First-principles data

Formula & Space group & Theory & Result \\
\hline
Cu2HgSiS4 & I-42m & DFT (r2SCAN) & rms displacement of Si along one axis at 0 K 4.7 pm; rms displacement of Si along one axis at 300 K 8.4 pm; rms displacement of S along one axis at 0 K 5.0 pm; rms displacement of S along one axis at 300 K 9.5 pm; rms displacement of Cu along one axis at 0 K 5.4 pm; rms displacement of Cu along one axis at 300 K 12.7 pm \\
orthorhombic yttrium(III) fluoride & Pnma & DFT (r2SCAN) & rms displacement of F along one axis at 0 K 5.9 pm; rms displacement of F along one axis at 300 K 8.9 pm; rms displacement of Y along one axis at 0 K 3.4 pm; rms displacement of Y along one axis at 300 K 6.5 pm \\
CsErCdTe3 & Cmcm & DFT (r2SCAN) & rms displacement of Cd along one axis at 0 K 4.6 pm; rms displacement of Cd along one axis at 300 K 13.5 pm; rms displacement of Te along one axis at 0 K 4.1 pm; rms displacement of Te along one axis at 300 K 12.0 pm; rms displacement of Cs along one axis at 0 K 5.1 pm; rms displacement of Cs along one axis at 300 K 16.2 pm \\
germanium(II) telluride & Pnma & DFT (r2SCAN) & rms displacement of Ge along one axis at 0 K 5.1 pm; rms displacement of Ge along one axis at 300 K 14.0 pm; rms displacement of Te along one axis at 0 K 4.3 pm; rms displacement of Te along one axis at 300 K 13.0 pm \\
β-tantalum oxide nitride & - & DFT (r2SCAN) & rms displacement of N along one axis at 0 K 4.7 pm; rms displacement of N along one axis at 300 K 5.8 pm; rms displacement of O along one axis at 0 K 5.1 pm; rms displacement of O along one axis at 300 K 6.7 pm; rms displacement of Ta along one axis at 0 K 2.4 pm; rms displacement of Ta along one axis at 300 K 4.5 pm \\
1T-hafnium(IV) sulfide & P-3m1 & DFT (r2SCAN) & rms displacement of S along one axis at 0 K 4.8 pm; rms displacement of S along one axis at 300 K 9.2 pm; rms displacement of Hf along one axis at 0 K 3.5 pm; rms displacement of Hf along one axis at 300 K 9.7 pm \\
magnesium orthovanadate & Cmce & DFT (r2SCAN) & rms displacement of O along one axis at 0 K 5.5 pm; rms displacement of O along one axis at 300 K 7.9 pm; rms displacement of Mg along one axis at 0 K 5.1 pm; rms displacement of Mg along one axis at 300 K 7.5 pm; rms displacement of V along one axis at 0 K 3.6 pm; rms displacement of V along one axis at 300 K 6.1 pm \\